Computed values

ZrRu2Si2 (I4/mmm); DFT-r2SCAN; conventional cell volume (10 atoms): 155.1 Å³